First-principles data

r²SCAN run on O₁₂ReSc₆ [R3̄] finished: magnetic moment = 0.00 μB/formula unit
r²SCANh run on AlAs₂Sc [I4̄2d] finished: magnetic moment = 0.00 μB/formula unit
LDA run on Ag₃Co₂Cu₃ [Amm2] (remark: another spin order may be lower) finished: magnetic moment = 2.82 μB/formula unit
r²SCAN run on Hf₂OZr₂ [P4/mmm] finished: magnetic moment = 0.00 μB/formula unit
r²SCAN+rVV10 run on CsLuO₂ [P4/nmm] finished: magnetic moment = 0.00 μB/formula unit
r²SCAN+U run on FeLa₂LiO₆ [I4̄2m] (remark: the magnetic order is undecided) finished: magnetic moment = 3.0 μB/formula unit
GGA-PBE run on FeRh₂Sn [I4/mmm] finished: magnetic moment = 3.9 μB/formula unit
r²SCAN run on Ba₄In₂Ni₂O₉ [Fmmm] finished: magnetic moment = 0.00 μB/formula unit